Calculated properties

As2GaNi7Te2 [I4/mmm, #139]
functional: r²SCAN
energy above hull: 54 meV/atom
cohesive energy: 4.05 eV/atom
states at Fermi level: 0.34 per eV per atom
unenhanced Sommerfeld coefficient: 9.6 mJ/(mol K²)
density: 8.03 g/cm³
formation energy with spin-orbit coupling: -0.242 eV/atom

Ag2Cl8KNi [P-1, #2]
functional: r2SCAN+U+rVV10
energy above hull: 92 meV/atom
states at Fermi level: 0.31 per eV per atom
unenhanced Sommerfeld coefficient: 8.6 mJ/(mol K²)
density: 3.26 g/cm³

Er2Mo3Si4 [P21/c, #14]
functional: r²SCAN
energy above hull: 6 meV/atom
states at Fermi level: 0.31 per eV per atom
unenhanced Sommerfeld coefficient: 6.48 mJ/(mol K²)
density: 8.23 g/cm³

In3Ir2Sr [Cmcm, #63]
functional: r²SCAN
energy above hull: 27 meV/atom
cohesive energy: 4.27 eV/atom
states at Fermi level: 0.45 per eV per atom
unenhanced Sommerfeld coefficient: 6.36 mJ/(mol K²)
density: 10.17 g/cm³
formation energy with spin-orbit coupling: -0.383 eV/atom

CCa2Co2Ge [Immm, #71]
functional: r²SCAN
energy above hull: 66 meV/atom
cohesive energy: 4.49 eV/atom
states at Fermi level: 0.18 per eV per atom
unenhanced Sommerfeld coefficient: 2.58 mJ/(mol K²)
density: 4.46 g/cm³

V5Ga2Ge [I4/mcm]
functional: r²SCAN
energy above hull: 48 meV/atom
cohesive energy: 4.41 eV/atom
states at Fermi level: 0.33 per eV per atom
unenhanced Sommerfeld coefficient: 6.16 mJ/(mol K²)
density: 6.86 g/cm³

Au9Ca2SnZn2 [C222, #21]
functional: r²SCAN
energy above hull: 33 meV/atom
cohesive energy: 3.37 eV/atom
states at Fermi level: 0.38 per eV per atom
unenhanced Sommerfeld coefficient: 12.5 mJ/(mol K²)
density: 12.94 g/cm³
formation energy with spin-orbit coupling: -0.435 eV/atom

CaCu2Ge2Sc [P-3m1, #164]
functional: r²SCAN
energy above hull: 0.0 meV/atom
cohesive energy: 4.23 eV/atom
states at Fermi level: 0.46 per eV per atom
unenhanced Sommerfeld coefficient: 6.48 mJ/(mol K²)
density: 5.44 g/cm³